{"compound": "MgPd5AlGa", "space_group": "I4mm, No. 107", "method": "MS0", "unit cell volume (16 atoms) [Å³]": 232.1}
{"compound": "BiTaS4", "space_group": "Cm, No. 8", "method": "PBE+D3(BJ)", "unit cell volume [Å³]": 267.4, "number of atoms in the cell": 12}
{"compound": "green phase Gd211", "method": "PBE", "unit cell volume (36 atoms) [Å³]": 520.9}
{"compound": "PdTe2", "space_group": "R-3m", "method": "optB86b-vdW", "unit cell volume (hexagonal axes, Z = 3) [Å³]": 234.6}
{"compound": "MoRuNi2", "space_group": "I4/mmm, No. 139", "method": "PBEsol", "unit cell volume [Å³]": 98.31, "number of atoms in the cell": 8, "volume per atom [Å³]": 12.29}
{"compound": "WZnAl2", "space_group": "I-4m2, No. 119", "method": "PET-OMat-S (machine-learned potential)", "unit cell volume (Z = 2) [Å³]": 118.9, "volume per atom [Å³]": 14.87}
{"compound": "La4MgGa2", "space_group": "R-3m, No. 166", "method": "r2SCAN", "unit cell volume (hexagonal axes) [Å³]": 627.7, "number of formula units Z": 3}
{"compound": "Mo8C3P", "space_group": "P422, No. 89", "method": "r²SCAN+rVV10", "unit cell volume (12 atoms) [Å³]": 147.4, "volume per atom [Å³]": 12.28}
{"compound": "orthorhombic BTO", "method": "SCAN", "unit cell volume [Å³]": 130.3, "number of formula units Z": 2, "volume per atom [Å³]": 13.03}
{"compound": "Li3Al2GaO6", "space_group": "C2/m, No. 12", "method": "PBE+D3", "unit cell volume [Å³]": 191.0, "number of atoms in the cell": 24}
{"compound": "NaLiTe2", "space_group": "P3m1, No. 156", "method": "r2SCAN", "unit cell volume [Å³]": 233.1, "number of formula units Z": 2, "volume per atom [Å³]": 29.14}
{"compound": "ZnAgRhH6", "space_group": "F-43m, No. 216", "method": "r2SCAN", "unit cell volume (Z = 4) [Å³]": 296.9}